Computed values

1. Sc5MgPt6 (space group Immm): r²SCAN energy above the hull (EAH) 7 meV per atom, cohesive energy per atom 5.91 eV per atom, density of states at the Fermi level 0.47 per eV per atom, Sommerfeld parameter γ from the bare DOS at EF 13.3 mJ/(mol K²), crystal density 11.28 g/cm^3, formation energy per atom including spin-orbit coupling -1.223 eV per atom
2. Ba8O24Sb4Zr3 (space group I4/mmm, No. 139): r2SCAN, harmonic, at constant volume harmonic heat capacity CV at 298 K (r2SCAN) 788 J/(mol K)
3. Ga3RhSc3Si2 (space group P-62m, No. 189): r²SCAN energy above the hull (EAH) 0.0 meV per atom, cohesive energy per atom 4.76 eV per atom, density of states at the Fermi level 0.27 per eV per atom, Sommerfeld parameter γ from the bare DOS at EF 5.67 mJ/(mol K²), crystal density 5.54 g/cm^3
4. Mn8Pd (space group I4/mmm, No. 139): PBEsol+DMFT γ 48.150 mJ/(mol K²)
5. ordered Sc0.8In0.2N (space group I4/m, No. 87): PET-OMAD-S (machine-learned potential) 298.15 K entropy 34.60 J/(mol K)
6. Au2InPd (space group F-43m, No. 216): r²SCAN energy above the hull (EAH) 34 meV per atom, cohesive energy per atom 3.61 eV per atom, density of states at the Fermi level 0.31 per eV per atom, Sommerfeld parameter γ from the bare DOS at EF 2.92 mJ/(mol K²), crystal density 14.58 g/cm^3, formation energy per atom including spin-orbit coupling -0.279 eV per atom
7. Al4Pr3Si6 (space group P-3m1, No. 164): r²SCAN vibrational entropy S_vib at T = 50 K 26 J/(mol K), vibrational entropy S_vib at T = 100 K 99 J/(mol K), vibrational entropy S_vib at T = 200 K 242 J/(mol K), vibrational entropy S_vib at T = 298 K 351 J/(mol K), vibrational entropy S_vib at T = 600 K 563 J/(mol K), vibrational entropy S_vib at T = 1000 K 725 J/(mol K)
8. GeLa2Pt (space group Amm2, No. 38): a learned potential, harmonic, on a structure that the potential relaxed and DFT didn't upper-to-lower edge frequency ratio of the lowest phonon band gap (machine-learning potential, 1 if no gap) 1, zero-point energy from a machine-learned potential 19.3 meV per atom, vibrational entropy at 298 K by a learned potential 177.6 J/(mol K)
9. NRh2Ti6 (space group P21/c, No. 14): r²SCAN energy above the hull (EAH) 120 meV per atom, cohesive energy per atom 5.67 eV per atom, density of states at the Fermi level 0.85 per eV per atom, Sommerfeld parameter γ from the bare DOS at EF 18.09 mJ/(mol K²), crystal density 6.29 g/cm^3
10. delafossite CoO2Pt: PET-OMAD-S (machine-learned potential) 298.15 K entropy 67.48 J/(mol K)
11. Mg6Pd5Zn (space group Immm, No. 71): r²SCAN energy above the hull (EAH) 17 meV per atom, cohesive energy per atom 3.30 eV per atom, density of states at the Fermi level 0.32 per eV per atom, Sommerfeld parameter γ from the bare DOS at EF 9.1 mJ/(mol K²), crystal density 6.45 g/cm^3
12. GdNi7O12 (space group Im-3, No. 204): PBEsol, harmonic, at constant volume PBEsol harmonic phonon heat capacity CV at 298 K 380 J/(mol K)
13. Fe6Ga (space group R-3m, No. 166): r²SCAN energy above the hull (EAH) 5 meV per atom, cohesive energy per atom 4.48 eV per atom, density of states at the Fermi level 0.44 per eV per atom, Sommerfeld parameter γ from the bare DOS at EF 7.28 mJ/(mol K²), crystal density 8.06 g/cm^3
14. AlLaRu (space group Pnma, No. 62): r²SCAN energy above the hull (EAH) 66 meV per atom, cohesive energy per atom 5.11 eV per atom, density of states at the Fermi level 0.63 per eV per atom, Sommerfeld parameter γ from the bare DOS at EF 4.44 mJ/(mol K²), crystal density 7.18 g/cm^3
15. HfLaRh2 (space group Cmcm, No. 63): r²SCAN energy above the hull (EAH) 50 meV per atom, cohesive energy per atom 6.12 eV per atom, density of states at the Fermi level 0.58 per eV per atom, Sommerfeld parameter γ from the bare DOS at EF 5.48 mJ/(mol K²), crystal density 10.55 g/cm^3, formation energy per atom including spin-orbit coupling -0.831 eV per atom
16. RuZr2 (space group P-3m1, No. 164): PBEsol+DMFT γ 9.711 mJ/(mol K²)
17. YZr2P3 (space group Immm): r²SCAN energy above the hull (EAH) 44 meV per atom, cohesive energy per atom 5.89 eV per atom, density of states at the Fermi level 0.34 per eV per atom, Sommerfeld parameter γ from the bare DOS at EF 4.86 mJ/(mol K²), crystal density 5.11 g/cm^3
18. PtZn4Zr5 (space group P4/mmm, No. 123): r²SCAN energy above the hull (EAH) 49 meV per atom, cohesive energy per atom 4.45 eV per atom, density of states at the Fermi level 0.59 per eV per atom, Sommerfeld parameter γ from the bare DOS at EF 14.0 mJ/(mol K²), crystal density 8.23 g/cm^3, formation energy per atom including spin-orbit coupling -0.448 eV per atom
19. C3In3Mo4Ti2 (space group C2/c, No. 15): r²SCAN energy above the hull (EAH) 73 meV per atom, cohesive energy per atom 5.49 eV per atom, density of states at the Fermi level 0.47 per eV per atom, Sommerfeld parameter γ from the bare DOS at EF 13.4 mJ/(mol K²), crystal density 8.11 g/cm^3
20. AgAlSr (space group Pmma, No. 51): PET-MAD, harmonic, at constant volume, on a structure that the potential relaxed and DFT didn't harmonic heat capacity at 298 K by a learned potential 72.0 J/(mol K)
21. Hf4N4Nb (space group I4/m, No. 87): PBEsol+DMFT γ 7.137 mJ/(mol K²)
22. InPd2Zn (space group P4/mmm, No. 123): r²SCAN energy above the hull (EAH) 42 meV per atom, cohesive energy per atom 3.56 eV per atom, density of states at the Fermi level 0.36 per eV per atom, Sommerfeld parameter γ from the bare DOS at EF 3.40 mJ/(mol K²), crystal density 10.34 g/cm^3
23. AsBaRh2 (space group R-3m, No. 166): PBEsol+DMFT γ 4.228 mJ/(mol K²)
24. Br6InRb2V (space group I4/m, No. 87): r2SCAN+U+rVV10 energy above the hull (EAH) 97 meV per atom, density of states at the Fermi level 0.07 per eV per atom, Sommerfeld parameter γ from the bare DOS at EF 1.6 mJ/(mol K²), crystal density 4.28 g/cm^3